Simulation summary

Fe2CoPd in Cmmm | DFT-PBEsol | magnetization M 1.9 μB/atom
cubic Ca4SeS3 in Pm-3m | DFT-HSE06 | magnetization M 0.0 μB/atom
hexagonal Sc3MnGa3Ge2 in P-62m | DFT-r2SCAN | magnetization M 0.0 μB/atom
tetragonal IrZn4 in I4/m | DFT-r2SCAN | magnetization M 0.0 μB/atom
orthorhombic CsRb3Co2O4 in Amm2 | Hartree-Fock | magnetization M 0.6 μB/atom
CuGa2O(SeO3)3 in Pmna | DFT-r2SCAN | magnetization M 0.0 μB/atom
GaAl2BN4 in P42/mmc | DFT-r2SCAN | magnetization M 0.0 μB/atom
trigonal Rb3Na2ScF9 in P-3m1 | DFT-r2SCAN | magnetization M 0.1 μB/atom
hexagonal Y4TeSe3 in P6_3/mmc | DFT-r2SCAN | magnetization M 0.0 μB/atom
triclinic TlTeSe2 in P-1 | HSE06+D3 | magnetization M 0.0 μB/atom
Cs4NaCr3Br12 in Im-3m | r²SCAN+U+rVV10 | magnetization M 0.6 μB/atom
tetragonal Fe2Rh9Ir in P4/mmm | DFT-r2SCAN | magnetization M 0.0 μB/atom
tetragonal Cu2MnGeS4 in I-42m | DFT-PBEsol | magnetization M 0.6 μB/atom
La3AlTe6 in Cmc21 | DFT-HSE06 | magnetization M 0.0 μB/atom
FeSi-type RuSi in P213 | DFT-r2SCAN | magnetization M 0.0 μB/atom
Tl3Ce3GeSe8 in R-3m | r²SCAN+rVV10 | magnetization M 0.0 μB/atom